First-principles data

Within r2SCAN meta-GGA, Zr4CoBi (space group P21/m) is found to have a 450 nm reflectance of 50 %, a 550 nm reflectance of 51 %, a 633 nm reflectance of 51 % and a 650 nm reflectance of 51 %.
Within r2SCAN meta-GGA, monoclinic ordered Mg0.25Zn0.75Se (space group Cm, no. 8) (ordered Cm structure with 46% unlike-atom pairs) is found to have a formation energy of -0.99 eV atom⁻¹.
Within r2SCAN with HSE06 band edges, a vacancy on the calcium sublattice in antiperovskite SnCa3O (at the chemical potential limit most favorable to the defect) is found to have a formation energy with the Fermi level at midgap of 0.47 eV.
Within r2SCAN meta-GGA, RhPd5Sn2 (space group Pbam) is found to have a 4d-projected local density of states at the Fermi level per eV per rhodium atom of 1.72, a 4d-projected local density of states at the Fermi level per eV per palladium atom of 0.58, a 5s-projected local density of states at the Fermi level per eV per tin atom of 0.17 and a 5p-projected local density of states at the Fermi level per eV per tin atom of 0.22.
BaMoO3 (space group P4/mmm) was studied in r2SCAN+U, where its bulk modulus equals 176 GPa.
Electrons in LiHoO2 (space group P21/c) was studied in HSE06 hybrid DFT, where its Seebeck coefficient at 300 K and a carrier concentration of 1e+18 cm⁻³ equals -394 uV/K, its Seebeck coefficient at 300 K and a carrier concentration of 1e+19 cm⁻³ equals -204 uV/K and its Seebeck coefficient at 300 K and a carrier concentration of 1e+20 cm⁻³ equals -64 uV/K.
Within r2SCAN meta-GGA, monoclinic Zr3Y4O12 (space group C2/m, no. 12) is found to have a formation energy of -3.75 eV atom⁻¹.
Within r2SCAN meta-GGA, orthorhombic Zn5Au7Y (space group Imm2, no. 44) is found to have a principal component of the electric field gradient at the yttrium site of -1.57 ×10²¹ V/m² and an Y-site field-gradient asymmetry parameter of 0.31.
hexagonal VNb3Ta2N6 (space group P-6m2, no. 187) was studied in r2SCAN meta-GGA, where its calculated band-gap energy equals 0.00 eV.
rhombohedral RbVS2O8 (space group R-3, no. 148) was studied in r2SCAN+U shifted to the HSE06 gap, where its direct optical absorption onset E_onset at 1 μm⁻¹ equals 3.51 eV, its calculated absorption onset relative to the band gap equals 0.19 eV, its direct optical absorption onset E_onset at 10 μm⁻¹ equals 5.06 eV, its absorption coefficient at 589 nm from direct transitions equals 0.00 per μm and its ideal solar conversion efficiency of a 0.5 micron thick PV cell without phonon-assisted absorption equals 0.8 %.
cubic Mg2Sc6C (space group Fm-3m, no. 225) was studied in r2SCAN meta-GGA, where its electron occupation of the 3d subshell per scandium atom equals 1.9, its scandium 3d band centre (filled states only, Fermi level at zero) equals -1.15 eV, its electron occupation of the 2p subshell per carbon atom equals 3.5 and its carbon 2p band centre (filled states only, Fermi level at zero) equals -3.01 eV.
Within DFT (PBEsol), rhombohedral PdCoGeSi3 (space group R3m, no. 160) (remark: without LO-TO splitting) is found to have an ω_max(Γ) of 362 cm-1.
tetragonal Ir3Mn (space group I4/mmm, no. 139) was studied in r2SCAN meta-GGA, where its bare intraband plasma frequency ħω_p equals 4.50 eV, its smallest principal value of unscreened ħω_p equals 2.81 eV, its Q_LSP (−ε′/ε″) at 633 nm equals 0.24, its solar absorptance α_s (opaque) equals 28 %, its daylight transmittance of a 10 nm film equals 10 % and its spectral width of the hyperbolic regime equals 0.00 eV.
Within r2SCAN meta-GGA, a neutral vacancy on the sulfur sublattice in orthorhombic Sc2SrS4 (space group Pnma, no. 62) (4c site (0.38, 0.25, 0.53), under S-rich conditions) is found to have a formation energy of 4.30 eV.
Within r2SCANh, scheelite-type WBaO4 (at the r2SCAN geometry) is found to have a calculated E_g^dir of 6.15 eV.
Within PBEsol+DMFT at 600 K with J = 0.3 eV, CoV2O4 (space group I41/amd) (j: 0.3, double counting: following, bands: pbesol, kelvin: 600) is found to have a magnetic-ion character at the poorer band edge in DMFT, set to 0 if gapless or if a wide band determines the gap of 0.00 %.